Simulation summary

When YCBr (C2/m) is calculated with PBEsol, the unit-cell volume is 260.3 Å³ and the number of formula units Z is 4.

We ran r2SCAN on Pt2B (Pa-3) and found that its unit-cell volume is 152.5 Å³, its number of formula units Z is 4 and its volume per atom is 12.71 Å³.

When WLaP3 (R-3c) is calculated with PBEsol, the unit-cell volume (hexagonal axes) is 599.5 Å³ and the number of atoms in the cell is 30.

We ran LAK on AgPdO2 (Pmmm) and found that its unit-cell volume (4 atoms) is 57.63 Å³.

We ran PET-MAD-S 1.6 (machine-learned potential) on ZrCuN2 (P3m1) and found that its unit-cell volume (4 atoms) is 47.18 Å³.

We ran r2SCAN+D3(BJ) on ZrHf2S3Se3 (P31m) and found that its unit-cell volume (Z = 1) is 215.0 Å³.

When Bi2LaK3 (P21/m) is calculated with r2SCAN+rVV10, the unit-cell volume is 470.2 Å³ and the number of formula units Z is 2.

We ran r2SCAN on PbHgCd4O10B2 (Pnma) and found that its unit-cell volume (Z = 4) is 925.9 Å³ and its volume per atom is 12.86 Å³.

We ran PBEsol on SnPdSe2 (R-3m) and found that its unit-cell volume (hexagonal axes, Z = 3) is 249.1 Å³.

We ran PBEsol on CdGaAlTe4 (C2) and found that its unit-cell volume is 441.2 Å³ and its number of atoms in the cell is 14.

We ran MACE-MPA-0 (machine-learned potential) on Pb2GeO4 (I4/mmm) and found that its unit-cell volume is 199.9 Å³ and its number of formula units Z is 2.

We ran r2SCAN on VCr2Cu (P4/nmm) and found that its unit-cell volume is 601.4 Å³ and its number of formula units Z is 12.

When Sn6STe5 (P-3m1) is calculated with HSE06, the unit-cell volume is 368.7 Å³ and the number of atoms in the cell is 12.

We ran HSE06 on Cs2PbF2Cl2 (I4/mmm) and found that its unit-cell volume (Z = 2) is 429.1 Å³ and its volume per atom is 30.65 Å³.

We ran HSE06 on GeO2 (I4/m) and found that its unit-cell volume (Z = 8) is 271.6 Å³.

We ran r2SCAN on AlAuRuMn (F-43m) and found that its unit-cell volume (16 atoms) is 233.9 Å³.

We ran LDA on Al2SrC2 (P-3m1) and found that its unit-cell volume is 68.19 Å³ and its number of formula units Z is 1.

When CsHgN3O6 (R3) is calculated with r2SCAN, the unit-cell volume (hexagonal axes, Z = 3) is 511.9 Å³ and the volume per atom is 15.51 Å³.

When ZnSe (R-3m) is calculated with HSE06+D3, the unit-cell volume (hexagonal axes) is 302.1 Å³ and the number of formula units Z is 6.

When Te5Se (I4/mmm) is calculated with r2SCAN+rVV10, the unit-cell volume is 363.8 Å³, the number of formula units Z is 2 and the volume per atom is 30.32 Å³.

We ran r2SCAN+SOC on Ta2NbWMo2 (Cmmm) and found that its unit-cell volume (12 atoms) is 200.2 Å³.

We ran MACE-MPA-0 (machine-learned potential) on TiZrSe4 (C2/m) and found that its unit-cell volume is 628.6 Å³ and its number of formula units Z is 4.

We ran PBEsol on MoAg (P4/nmm) and found that its unit-cell volume (Z = 2) is 64.65 Å³.

When Pd3Au2Sn2 (C2/m) is calculated with r2SCAN, the unit-cell volume is 245.3 Å³, the number of formula units Z is 2 and the volume per atom is 17.52 Å³.